r²SCAN predicts that CaTi2O4 (Pnma) has a mean-field transition temperature T_MF of 364 K, a θ_CW of -175 K and a maximum magnon velocity v_max of 85 km/s.
r²SCAN+rVV10 with HSE06 band edges gives MoTe2 on ZrSe3 (remark: this method failed a lab check: barrier for holes) a valence band discontinuity ΔE_v (positive if higher in ZrSe3) of -0.670 eV.
rev-vdW-DF2 predicts that half-Heusler HfPtGe (F-43m) has an atomic volume of 20 Å3/atom.
HSE03 gives Hf2Nb2CN3 (P-3m1) an atomic volume of 11 Å3/atom.
r²SCAN predicts that Ta4AuHgC2 (P-6m2) has a formation energy per atom of -0.5 eV per atom.
r²SCAN+U gives nickel aluminate (NiAl2O4) (Cm) an E_above_hull of 28 meV atom⁻¹ and a ρ of 4.49 g/cm³. Experiment gives NiAl2O4 (spinel, Fd-3m) a density of 4.51 g/cm³ (X-ray density).
r²SCAN gives SrZr4N6 (Cmcm) a vibrational contribution to the free energy at 50 K of 65 meV atom⁻¹, a vibrational contribution to the free energy at 100 K of 63 meV atom⁻¹, a vibrational contribution to the free energy at 200 K of 55 meV atom⁻¹, a vibrational contribution to the free energy at 298 K of 39 meV atom⁻¹, a vibrational contribution to the free energy at 600 K of -47 meV atom⁻¹ and a vibrational contribution to the free energy at 1000 K of -216 meV atom⁻¹.
r²SCAN predicts that La4Ru2Pd (Fdd2) has a mean Bader atomic volume of lanthanum of 24.0 Å3, a mean Bader atomic volume of ruthenium of 29.9 Å3 and a mean Bader atomic volume of palladium of 29.7 Å3.
r²SCAN gives the (2 1 0) surface of Pt2Ge3 (Pnma) an E_surf of 1.1 J m⁻².
a learned potential, on a structure that it relaxed and DFT didn't predicts that SrCaMn2O6 (P21/m) (partner: Pt(111)) has a W_ad on Pt(111) (MLIP energies and geometry, not DFT-relaxed) of 1.50 J m⁻², a wetting ratio with Pt(111) from a machine-learned potential (structure relaxed with that potential, not with DFT) of 0.34 and a ML-potential excess energy per unit area of the interface with Pt(111) (relaxed with the same potential only, not with DFT) of 1.94 J m⁻².
r²SCAN gives Na2BrCl (R-3m) a computed E_gap of 5.1 eV.
r²SCAN predicts that Mg3TeSe2 (Cc) has a n for E ∥ (θ = 55° from z, φ = 0° from x) of 2.130, a refractive index n_b (E ∥ b) of 2.131 and a n for E ∥ (θ = 35° from z, φ = 180° from x) of 2.133.